{"formula": "a-Te-Ge-In (15 at.% Ge and 15 at.% In, balance Te)", "xc": "r²SCAN+rVV10", "remark": "a learned potential made the glass", "mean Born charge (Ge) [e]": 2.14, "mean Born charge (In) [e]": 2.98, "mean Born charge (Te) [e]": -1.11}
{"formula": "a-La-Hf-O (cation ratio La:Hf = 59:41)", "xc": "r²SCAN+rVV10", "remark": "a learned potential made the glass", "mean Born charge (Hf) [e]": 4.75, "mean Born charge (La) [e]": 4.13, "mean Born charge (O) [e]": -2.58}
{"formula": "amorphous Si15Ge5Se80", "xc": "r²SCAN+rVV10", "remark": "a learned potential made the glass", "mean Born charge (Ge) [e]": 2.22, "mean Born charge (Se) [e]": -0.56, "mean Born charge (Si) [e]": 2.22}
{"formula": "a-La-Ta-Ba-O (cation ratio La:Ta:Ba = 57:37:6)", "xc": "r²SCAN+rVV10", "remark": "a learned potential made the glass", "mean Born charge (Ba) [e]": 2.85, "mean Born charge (La) [e]": 4.22, "mean Born charge (O) [e]": -2.47, "mean Born charge (Ta) [e]": 5.40}